Calculated properties

compound, symmetry, system, theory, remark, result
BaScSn, P4/nmm, -, r²SCAN, -, 11 component of the elastic stiffness tensor in Voigt notation 70.7 GPa; 12 component of the elastic stiffness tensor in Voigt notation 16.9 GPa; 13 component of the elastic stiffness tensor in Voigt notation 18.9 GPa; 33 component of the elastic stiffness tensor in Voigt notation 46.0 GPa; 44 component of the elastic stiffness tensor in Voigt notation 14.7 GPa; 66 component of the elastic stiffness tensor in Voigt notation 33.0 GPa
Cs2Ni2O3, C2/m, -, r²SCAN, the magnetic order is undecided, largest atomic magnetic moment 1.29 Bohr magnetons; magnetisation μ0M 0.00 T
Nb2Se3, "P3m1, no. 156", "2D slab, 1 layer", PET-OMAD-S (machine-learned potential), doubtful: it includes the strain energy of another functional's geometry, E_f -0.87 eV/atom
Pb4Ga4GeS12, "P-421c, no. 114", +3.6% biaxial strain in the (001) plane, r²SCAN, -, lowest zone-center optical phonon frequency (negative if imaginary) 24.71 1/cm
P4/mmm TiAlN2(001) [rock salt (100)] on Imma Zn2SnO4(010) [spinel (110)], -, -, r²SCAN+rVV10, -, shortest distance across the interface 1.75 angstrom; interface dipole potential step ΔV -2.33 eV
amorphous Al2O3, -, "As on O's site, mean over sites", HSE06, this method missed its lab check; a learned potential made the glass, "vertical charge transition level above the VBM, charge 0 to +1 1.14 eV; EC − Et, vertical transition 0 → +1 4.33 eV; vertical charge transition level above the VBM, charge 0 to -1 4.81 eV; EC − Et, vertical transition 0 → -1 0.65 eV; vertical charge transition level above the VBM, charge -1 to 0 1.69 eV; EC − Et, vertical transition -1 → 0 3.78 eV"
C10H8CdN6S2, "Cmce, no. 64", -, r²SCAN+rVV10 shifted to the HSE06 gap, -, static refractive index n(0) 1.83; high-frequency dielectric constant ε∞ 3.35; RI at 589 nm 1.88; long-wavelength birefringence 0.329; birefringence value (Δn) at λ = 589 nm 0.366; Vd 23
FrK2Sb, "Fm-3m, no. 225", -, r²SCAN+rVV10, -, E_above_hull 0.0 meV/atom; volumetric mass density 4.38 g cm⁻³; SOC-corrected formation energy -0.564 eV/atom
Ba2SbAsO7, Imma, -, GGA-PBEsol, -, average electron effective mass 0.32 mₑ
Sr2Zn2Sb2O, P63/mmc, -, r²SCAN, -, G 34.6 GPa; Young's modulus 85.7 GPa; Poisson ratio 0.24; volumetric mass density 5.55 g cm⁻³; modulus of hydrostatic compression 54.1 GPa; universal anisotropy factor AU 0.09
Ca3Pd4Bi2, C2/m, -, r²SCAN, -, Fermi-level DOS projected onto Ca 3d orbitals (per eV per Ca atom) 0.15; Fermi-level DOS projected onto Pd 4d orbitals (per eV per Pd atom) 0.18; Fermi-level DOS projected onto Bi 6s orbitals (per eV per Bi atom) 0.013; Fermi-level DOS projected onto Bi 6p orbitals (per eV per Bi atom) 0.38
brannerite-type ZnV2O6, "C2/m, no. 12", Ni_Zn defect, r²SCAN with HSE06 band edges, -, trap level Et − Ev (+/0) 1.06 eV; trap depth Ec − Et (+/0) 2.76 eV; trap level Et − Ev (0/-) 3.21 eV; trap depth Ec − Et (0/-) 0.60 eV
InBiTe2, "R3m, no. 160", -, PET-MAD-S 1.6 (machine-learned potential), -, lowest zone-center optical phonon frequency (negative if imaginary) 36.38 1/cm; mean κ_lat (T = 300 K) 0.662 W/m-K; κ_lat ⊥ c at room temperature 0.694 W/m-K; c-axis lattice thermal conductivity at room temperature 0.600 W/m-K; directionally averaged lattice thermal conductivity at room temperature without isotope scattering 0.663 W/m-K
WMoS4, "P-6m2, no. 187", H_i defect, r²SCAN+rVV10 with HSE06 band edges, further charges may be stable, number of unpaired spins in charge state +1 0.00; number of unpaired spins in charge state 0 1
HfCu2P2, "P-3m1, no. 164", -, r²SCAN, -, theoretical electronic band gap 0.00 eV
NbAgZn, Cmme, -, r²SCAN, -, average volume per atom 16.5 A^3/atom
Ti4Co2Zn5, "P2/m, no. 10", -, r²SCAN, -, E_f -0.21 eV/atom
Ta2PtAl3, "P3m1, no. 156", -, EAM (force field), doubtful: it relaxed to a cell whose proportions differ from the given one's by over 8%, lowest zone-center optical phonon frequency (negative if imaginary) -31.47 1/cm
VMn3In2C2, P3m1, -, optPBE-vdW, -, net magnetization 0.87 μ_B/atom
Sn4CdSe5, "I4, no. 79", on the lattice of Sn4GeSe5, WC, -, electronic density of states near the Fermi level (within about 0.2 eV) 0.064 states/eV per atom
ZrNiSb, "P63mc, no. 186", on the lattice of TiNiSb, r²SCAN, -, mean nearest-neighbor separation 2.559 angstrom; ⟨d⟩ from the Zr site to its 14 NNs 2.987 angstrom
Ti3AuC, "Cmcm, no. 63", -, r²SCAN, -, D(EF) with spin-orbit interaction 0.62 per eV per atom
HfS2, "R-3m, no. 166", -, HSE06 + SOC, -, "σ/τ (undoped, 900 K) 0.00035 ×10¹⁸ per Ω m s"
La3Cu2Zn, "Cmmm, no. 65", -, r²SCAN, -, Zn NQCC (absolute value) 3.04 MHz; highest NQR transition frequency for Zn 0.885 MHz